Calculated properties

Crystal & Space group & Functional & Remark & Magnetic moment [μB per formula unit] \\
\hline
orthorhombic tin monophosphide & #58 & r²SCAN+rVV10 & - & 0.00 \\
monoclinic diboron tetrafluoride & #14 & optB86b-vdW & - & 0.00 \\
tetragonal Mg1 N4 P2 & #82 & r2SCAN meta-GGA & - & 0.00 \\
monoclinic O32 Sn15 Sr1 Ti8 & #8 & r²SCANh & - & 0.00 \\
Ti2Co3Al & Cmmm & r²SCAN+rVV10 & - & 2.00 \\
β-tantalum oxynitride & #14 & GGA-PBE & - & 0.00 \\
monoclinic Ga4 O8 Si1 & #12 & HSE06 hybrid DFT & - & 0.00 \\
Ca2Zr3Ge4 & P41212 & r2SCAN meta-GGA & the magnetic order is undecided & 0.31 \\
RhCo3P & Pm-3m & GGA-PBEsol & another spin order may be lower & 4.91 \\
trigonal Au1 Co1 Sb2 & #164 & r2SCAN meta-GGA & the magnetic order is undecided & 0.61 \\
cubic Ba1 Ge1 Pt1 & #198 & r²SCAN+rVV10 & - & 0.00 \\
orthorhombic O3 Os1 Sr1 & #62 & r2SCAN meta-GGA & - & 2.0 \\